Calculated properties

When HfPtAu2 [Pmmn] is calculated with DFT-r2SCAN, the average volume per atom is 17.4 Å^3/atom. When Re2SeS3 [P-1] is calculated with r²SCAN+rVV10, the m*_DOS,h is 2.3 m0, the 300 K effective density of valence-band states N_V is 8.7e+19 cm^-3 and the energy spacing of the two uppermost valence bands is 0.14 eV. When the Co_Fe defect (site 1 of 3) in Fe₆Pt₃PdNi₂ [#123] (doped with 8.33% cobalt) is calculated with DFT-PBEsol, the a-axis lattice constant is 2.631 Å, the unit-cell parameter c is 21.72 Å, the average distance from the impurity site to the 12 nearest atoms is 2.582 Å and the ΔV_atom/V_atom is -0.276 %. When C22H32N12O10Zn [P-1] is calculated with r²SCAN+rVV10, the hull distance is 180 meV/atom, the atomisation energy per atom is 4.68 eV/atom and the density ρ is 1.74 g/cm³. We ran DFT-r2SCAN on Mg₄Pd₅Sn [#123] and found that its K_0 is 107 GPa. When CeOCl [#129] is calculated with r²SCAN+U, the average QTAIM atomic volume of Ce is 18.3 Å^3, the average QTAIM atomic volume of O is 12.6 Å^3 and the average QTAIM atomic volume of Cl is 26.4 Å^3. When Mg₃Ag₄Al [#139] is calculated with PET-MAD-S 1.6 (machine-learned potential), the isotropic shear modulus μ (Hill approximation) is 33.38 GPa, the VRH Young's modulus is 87.12 GPa, the C11 is 142.1 GPa, the C12 is 16.77 GPa, the C13 is 65.48 GPa and the C33 is 91.11 GPa. When Mg₄V₂O₉ [#165] is calculated with DD-r²SCANH, the DD-r2SCANH minimum direct gap minus fundamental gap is 0.05 eV.